First-principles data

CsKMgSe2 (P-4m2) by r²SCAN => unit cell volume 171.1 Å³, number of formula units Z 1
CaCdGa3 (I-4m2) by LDA => volume of the conventional unit cell 197.4 Å³, number of atoms in the cell 10, volume per atom 19.74 Å³
CuAu-ordered AIS by r²SCAN => cell volume (4 atoms) 98.08 Å³
Mg2ZnCd3SSe5 (P3m1) by GGA-PBE => cell volume (Z = 1) 325.9 Å³, volume per atom 27.16 Å³
Au4In3Sb (Cmmm) by r²SCAN => cell volume (16 atoms) 366.5 Å³, volume per atom 22.91 Å³
Pb5S3Se2 (R-3m) by GGA-PBEsol => cell volume (hexagonal axes) 800.2 Å³, number of formula units Z 3
WSn3S5Se3 (Pm) by rVV10 => cell volume (Z = 1) 293.3 Å³, volume per atom 24.44 Å³
Au5Sb (P4/mmm) by r²SCAN => unit cell volume 114.0 Å³, number of atoms in the cell 6
SrMn2P2 (P-3m1) by HISS (remark: doubtful: it relaxed to a cell whose proportions differ from the given one's by over 8%) => unit cell volume (Z = 1) 113.5 Å³, volume per atom 22.70 Å³
TaAs2 (C2/m) by r²SCAN => unit cell volume (Z = 4) 216.6 Å³
Zr5Al3 (Fmmm) by GGA-PBEsol => volume of the unit cell (32 atoms) 630.2 Å³, volume per atom 19.69 Å³
MgCdGe2P4 (I-4) by PET-OMat-S (machine-learned potential) => conventional cell volume 364.8 Å³, number of formula units Z 2, volume per atom 22.80 Å³